At the r2SCAN+U level, KNaNiO3 in Cmcm shows a formation energy of -1.19 eV per atom.
At the r²SCAN level, TaUFrO6 in P2/c shows a formation energy of -3.08 eV per atom.
According to r²SCAN, PtMg2Si in P6_3/mmc has a formation energy of -0.66 eV per atom.
According to r²SCAN, In3Cd in Pm-3m has a formation energy of 0.02 eV per atom.